Computed values

Fe11V8O30 in P-1 by r2SCAN+U → volume of the unit cell 504.7 Å³, number of formula units Z 1
CaSbO2Cl in P2_1/m, monoclinic by PBEsol+D3(BJ) → volume of the unit cell 178.8 Å³, number of formula units Z 2